## Ag6Au5Zn in Immm
r2SCAN results
density of states at the Fermi energy: 0.26 per eV per atom

## Ba2BiCoO6 in I4/mmm
r²SCAN+U results
electron DOS effective mass: 0.56 m_e
300 K effective density of conduction-band states NC: 1.1e+19 cm⁻³
E(next same-spin CB) − E(lowest CB): 0.75 eV
effective mass (holes): 0.74 m_e
m*_DOS,h: 0.90 m_e
valence band effective density of states Nv at 300 K: 2.1e+19 cm⁻³

## AlCu3Te4 in I-42m, +1% strain applied along the [001] axis
PET-OMAD-S (machine-learned potential) results
volume per atom: 25.8 Å^3/atom

## Ag4Al5 in P-1
EAM (force field) results
remark: without LO-TO splitting
highest-frequency Γ mode without LO–TO splitting: 255 cm^-1